According to PBEsol+SOC, δ-AuSn [P63/mmc] has a lowest zone-centre optic mode frequency (negative when imaginary) of 53.25 cm^-1.